{"formula": "magnesium hexafluorotitanate", "sg": "P-31c, trigonal", "case": "-1.5% uniaxial strain along [0001]", "xc": "r2SCAN meta-GGA", "calculated smallest direct gap [eV]": 5.350}